DFT results

When NbRh2Al3 [P4/mmm] is calculated with OFR2, the unit cell volume (Z = 1) is 85.27 Å³.
We ran DFT (LDA) on tetragonal TiCoSi [P4/nmm] and found that its unit cell volume (Z = 2) is 75.75 Å³.